Simulation summary

ordered Mg0.5Zn0.5Te [P-4m2] / r2SCAN+rVV10 with HSE06 band edges / p-type Fermi-level pinning energy relative to the valence band maximum -0.06 eV / n-type doping limit below the CBM 0.25 eV
K2GeAs2 [Ibam] / r2SCAN+rVV10 with HSE06 band edges / p-type Fermi-level pinning energy relative to the valence band maximum -0.46 eV / n-type doping limit below the CBM -0.40 eV
BaZrO3 [R-3c] / r2SCAN with HSE06 band edges / p-type Fermi-level pinning energy relative to the valence band maximum 0.81 eV / n-type doping limit below the CBM -0.66 eV
tetragonal CaWO4 / r2SCAN with HSE06 band edges (remark: only lower bounds) / p-type Fermi-level pinning energy relative to the valence band maximum 1.36 eV / n-type doping limit below the CBM 0.56 eV
FeGa3 [P4_2/mnm] / r2SCAN with HSE06 band edges / p-type Fermi-level pinning energy relative to the valence band maximum -0.11 eV / n-type doping limit below the CBM -0.46 eV
SrBe3O4 [P-62c] / r2SCAN with HSE06 band edges (remark: only lower bounds) / p-type Fermi-level pinning energy relative to the valence band maximum 0.67 eV / n-type doping limit below the CBM 0.31 eV
Sr2MgWO6 [I4/m] / r2SCAN with HSE06 band edges (remark: only lower bounds) / p-type Fermi-level pinning energy relative to the valence band maximum 1.46 eV / n-type doping limit below the CBM -0.15 eV
LiAsF6 [R-3] / r2SCAN with HSE06 band edges (remark: only lower bounds) / p-type Fermi-level pinning energy relative to the valence band maximum 0.76 eV / n-type doping limit below the CBM 1.91 eV